crystal  space group  method  shifted BPE referenced to the top of the valence band [eV]
TlIn<sub>2</sub>GaSe<sub>4</sub>  I222  derived from HSE06 and from an estimate of the branch point (r2SCAN)  0.387